r²SCAN predicts that Co9Lu2Dy [R-3m] has a unit cell volume (hexagonal axes) of 511.9 Å³, a number of formula units Z of 3 and a volume per atom of 14.22 Å³.